CsCl-type CrFe | PBE | unit cell volume (2 atoms): 22.54 Å³
intermetallic Er5Ni2In (I4/mcm, #140) | PBEsol | unit cell volume: 732.2 Å³ | number of formula units Z: 4
rock-salt ZrC (Fm-3m, #225) | r²SCAN | unit cell volume (8 atoms): 104.6 Å³ | volume per atom: 13.07 Å³
cesium bromide Cs2Br (P4_2/mnm, #136) | r²SCAN | volume of the conventional unit cell (Z = 2): 410.3 Å³
Hf2CoIr (P4/mmm) | r²SCAN | unit-cell volume: 66.80 Å³ | number of formula units Z: 1
Hf1 N8 Si5 (I-4, #82) | LDA | cell volume V: 287.1 Å³ | number of formula units Z: 2
Cd2 Ge1 P4 Sn1 (I-4, #82) | PET-MAD-S 1.6 (machine-learned potential) | cell volume V (16 atoms): 383.7 Å³
indium gallium aluminum phosphide In3GaAl2P6 (P-4m2, #115) | PET-OMAD-S+D3(BJ) (machine-learned potential) | unit cell volume: 265.5 Å³ | number of atoms in the cell: 12
Ba4La3YTe8 (R-3m) | r2SCAN+rVV10 | volume of the unit cell (hexagonal axes): 1774 Å³ | number of atoms in the cell: 48
cerium boride CeB4 (P4/mbm, #127) | vdW-DF-cx | unit cell volume: 208.4 Å³ | number of formula units Z: 4
F1 Mg1 Se1 (C2/m, #12) | PBEsol | unit cell volume (12 atoms): 229.3 Å³
Cd3 Se2 Te1 (Cmc2_1, #36) | PBEsol | unit-cell volume (24 atoms): 723.0 Å³
kyawthuite (BiSbO4) | BLYP | unit cell volume: 350.4 Å³ | number of formula units Z: 4
intermetallic LiMgCuAl (F-43m, #216) | r²SCAN | unit cell volume (16 atoms): 233.9 Å³
rhenium molybdenum oxide ReMoO6 (P4/mmm, #123) | PBE | unit-cell volume (Z = 1): 110.1 Å³ | volume per atom: 13.76 Å³
Ta4OsC3 (P63/mmc) | r²SCAN | volume of the unit cell (16 atoms): 200.0 Å³
cesium copper cadmium sulfide Cs4Cu2Cd5S8 (Pban, #50) | r²SCAN | unit cell volume: 1083 Å³ | number of formula units Z: 2 | volume per atom: 28.49 Å³
Li2GaAlGe2 (P-4m2) | r²SCAN | unit cell volume: 106.0 Å³ | number of formula units Z: 1 | volume per atom: 17.66 Å³
Cd16 Hg7 Ir1 S8 Se16 (P1, #1) | r2SCAN+rVV10 | unit cell volume: 1304 Å³ | number of formula units Z: 1 | volume per atom: 27.17 Å³
calcium palladium oxide Ca2PdO4 (I4/mmm, #139) | r²SCAN | conventional cell volume: 177.2 Å³ | number of formula units Z: 2
ReTcO6 (P4/mmm) | PBEsol | cell volume: 105.0 Å³ | number of atoms in the cell: 8
intermetallic LaYAl2 (P4/mmm, #123) | r2SCAN+SOC | conventional cell volume: 102.0 Å³ | number of formula units Z: 1
alpha-YSF | r2SCAN+rVV10 | conventional cell volume (6 atoms): 96.30 Å³ | volume per atom: 16.05 Å³
scandium tantalum sulfide ScTaS4 (P2, #3) | r2SCAN+rVV10 | cell volume: 128.0 Å³ | number of formula units Z: 1
tin nitride Sn3N4 (I-43d, #220) | MACE-MPA-0 (machine-learned potential) | unit-cell volume: 433.8 Å³ | number of formula units Z: 4
Ba6 F1 In2 N1 (Fm-3m, #225) | PBEsol | unit cell volume (Z = 4): 1331 Å³ | volume per atom: 33.27 Å³
intermetallic AuPbBi (P3m1, #156) | MACE-MPA-0 (machine-learned potential) | unit cell volume (Z = 1): 93.48 Å³ | volume per atom: 31.16 Å³
BiSbSe2 (P3m1) | PBEsol+D3(BJ) | conventional cell volume: 323.6 Å³ | number of atoms in the cell: 12 | volume per atom: 26.97 Å³
Cd5 Se4 Te1 (R-3m, #166) | PET-MAD-S 1.6 (machine-learned potential) | cell volume (hexagonal axes): 718.1 Å³ | number of formula units Z: 3 | volume per atom: 23.94 Å³
Cu2 Ge1 O3 (Cc, #9) | r²SCAN | unit cell volume: 298.2 Å³ | number of atoms in the cell: 24
Mg1 O6 P1 V1 (Cm, #8) | PET-MAD-S 1.6 (machine-learned potential) | unit cell volume (Z = 2): 211.6 Å³
B35 CoSn | r²SCAN | conventional cell volume (Z = 3): 102.7 Å³ | volume per atom: 17.11 Å³